Task: estimate the DFT (r2SCAN) result for SrLa₂Si₆ (P6/mmm, hexagonal).
Answer: B0 72 GPa

Q: What does DFT (r2SCAN) give for WMnPt₄ (P4/mmm, tetragonal)?
A: The number of 5d electrons per tungsten atom in filled states is 4.9, the occupied W 5d band center relative to the Fermi level is -3.48 eV, the number of 3d electrons per manganese atom in filled states is 5.5, the occupied Mn 3d band center relative to the Fermi level is -3.16 eV, the number of 5d electrons per platinum atom in filled states is 9.0 and the occupied Pt 5d band center relative to the Fermi level is -3.68 eV.

Q: What does hybrid DFT (HSE06) give for CsNaBr2 (P4/nmm) (on the lattice of CsAgBr2)?
A: The computed direct band gap is 5.393 eV.

Q: What does r2SCAN+rVV10 give for Cu2CdSiTe2Se2 (Fmm2)?
A: The root-mean-square displacement of Cu along one axis at 0 K is 0.054 Å, the root-mean-square displacement of Cd along one axis at 0 K is 0.047 Å, the root-mean-square displacement of Si along one axis at 0 K is 0.050 Å, the root-mean-square displacement of Te along one axis at 0 K is 0.039 Å and the root-mean-square displacement of Se along one axis at 0 K is 0.044 Å.